Computed values

| Crystal | Symmetry | Theory | Result |
|---|---|---|---|
| calcium triphosphide (CaP3) | #12 | PBEsol | volume of the conventional unit cell 314.7 Å³; number of atoms in the cell 16 |
| In3BNSb3 | #160 | PET-OMat-S (machine-learned potential) | volume of the conventional unit cell (hexagonal axes, Z = 3) 613.0 Å³; volume per atom 25.54 Å³ |
| CrRu6Ga5 | Immm | r²SCAN | volume of the conventional unit cell 323.5 Å³; number of formula units Z 2 |
| Co3NiSi4 | #146 | GFN1-xTB (tight binding) | volume of the conventional unit cell (hexagonal axes) 280.5 Å³; number of formula units Z 3; volume per atom 11.69 Å³ |
| Pb3HfZr2O9 | P4/mmm | PBE | volume of the conventional unit cell 218.4 Å³; number of atoms in the cell 15 |
| CaRh4P3 | #123 | LDA | volume of the conventional unit cell 115.8 Å³; number of formula units Z 1 |
| Sc2GeO5 | #36 | rigid-ion Morse (force field) | volume of the conventional unit cell 386.9 Å³; number of atoms in the cell 32 |
| Na5H4F | #12 | r²SCAN | volume of the conventional unit cell 267.1 Å³; number of atoms in the cell 20 |
| BaSbO2I | #63 | r2SCAN+rVV10 | volume of the conventional unit cell (20 atoms) 483.2 Å³; volume per atom 24.16 Å³ |
| Fe2Zn5 | #127 | r²SCAN | volume of the conventional unit cell 194.0 Å³; number of atoms in the cell 14 |
| TaNbSb2 | Imm2 | PET-OMAD-S (machine-learned potential) | volume of the conventional unit cell 165.8 Å³; number of atoms in the cell 8 |
| LuCuNiGe2 | #119 | MACE-MPA-0 (machine-learned potential) | volume of the conventional unit cell (10 atoms) 161.2 Å³ |